Computed values

With HISS, we obtain for orthorhombic CoIn2(100) surface (space group No. 70) (film thickness 5.2 Å) a calculated band-gap energy of 0.00 eV. Calculations on monoclinic La4PtS2Se (space group No. 10) with DFT-HSE06 yield a calculated band-gap energy of 0.00 eV.